Computed values

Task: estimate the r2SCAN meta-GGA result for YPt4Ag in F-43m.
Answer: formation energy from the elements -0.79 eV atom⁻¹